Calculated properties

r2SCAN+SOC predicts that trigonal CNNb2Ta2 [P3m1, #156] has a unit cell volume (Z = 1) of 82.31 Å³.
r2SCAN+rVV10 predicts that orthorhombic Br5InNa2Pb [Cmc2_1, #36] has a unit cell volume of 1174 Å³, a number of formula units Z of 4 and a volume per atom of 32.62 Å³.
r2SCAN+rVV10 predicts that orthorhombic La2NiZn [Amm2, #38] has a unit cell volume (8 atoms) of 200.1 Å³.
DFT-r2SCAN gives cubic CrN (remark: not the ground state; doubtful) a unit cell volume (Z = 4) of 73.66 Å³.
DFT-r2SCAN gives Hf2GeO6 [P21/c] a unit cell volume (Z = 8) of 765.4 Å³.
DFT-PBE predicts that rhombohedral Sb4Te3 [R-3m, #166] has a unit cell volume (hexagonal axes) of 695.7 Å³, a number of formula units Z of 3 and a volume per atom of 33.13 Å³.
DFT-r2SCAN gives half-Heusler CuMgSb [F-43m, #216] a unit cell volume (Z = 4) of 236.2 Å³.
SevenNet-l3i5+D3(BJ) (machine-learned potential) gives monoclinic Br2I3InK4 [C2/m, #12] a unit cell volume (20 atoms) of 793.9 Å³ and a volume per atom of 39.69 Å³.
r2SCAN+rVV10 predicts that K2PtBi2 [Cmcm] has a unit cell volume (20 atoms) of 661.4 Å³.
DFT-r2SCAN gives cubic AlGdO3 a unit cell volume of 50.85 Å³ and a number of atoms in the cell of 5.
DFT-r2SCAN gives rhombohedral Br3I3K2Pd [R3m, #160] a unit cell volume (hexagonal axes) of 953.4 Å³, a number of formula units Z of 3 and a volume per atom of 35.31 Å³.
r2SCAN+U predicts that BaFeO3 [I4/mcm] has a unit cell volume of 249.4 Å³ and a number of formula units Z of 4.
DFT-r2SCAN gives orthorhombic CoLaRh [Imma, #74] (remark: not the ground state) a unit cell volume of 215.9 Å³, a number of formula units Z of 4 and a volume per atom of 17.99 Å³.
MACE-MPA-0 (machine-learned potential) predicts that Ti2Se [P63/mmc] has a unit cell volume (Z = 2) of 107.5 Å³ and a volume per atom of 17.92 Å³.
PET-OMAD-S (machine-learned potential) predicts that monoclinic AlAs6Ga5In2N2 [Cm, #8] has a unit cell volume of 658.4 Å³ and a number of atoms in the cell of 32.
SevenNet-0 (machine-learned potential) predicts that tetragonal Ag4AlCu3 [I4/mmm, #139] has a unit cell volume (Z = 2) of 245.3 Å³.
DFT-r2SCAN predicts that monoclinic Ir2Ni [C2/m, #12] has a unit cell volume of 159.1 Å³, a number of atoms in the cell of 12 and a volume per atom of 13.26 Å³.
SevenNet-0 (machine-learned potential) predicts that orthorhombic MgO4Se [Cmcm, #63] has a unit cell volume (24 atoms) of 306.7 Å³.
PET-OMAD-S (machine-learned potential) gives monoclinic ordered Sn0.5Ge0.125Si0.375 [Pm, #6] a unit cell volume of 217.2 Å³ and a number of atoms in the cell of 8.
DFT-PBEsol gives trigonal Hg2Mn6S7Se [P3m1, #156] (remark: not the ground state) a unit cell volume of 362.2 Å³, a number of formula units Z of 1 and a volume per atom of 22.64 Å³.
MEAM (force field) predicts that CoCu [P3m1] has a unit cell volume (Z = 4) of 92.36 Å³.
DFT-r2SCAN predicts that TiSnWO6 [P21/c] has a unit cell volume (Z = 4) of 440.6 Å³ and a volume per atom of 12.24 Å³.
DFT-PBEsol predicts that hexagonal AlIn2O6Sc [P-6m2, #187] has a unit cell volume (10 atoms) of 118.8 Å³.
DFT-r2SCAN predicts that trigonal Be2CuO4Sc [P-3m1, #164] has a unit cell volume (8 atoms) of 76.64 Å³ and a volume per atom of 9.580 Å³.